Task: estimate the HSE06 result for LuTaO₄ (space group P2/c, no. 13).
Answer: min. Lu–1NN distance 2.203 angstrom and first-shell Lu bond distance (max.) 2.975 angstrom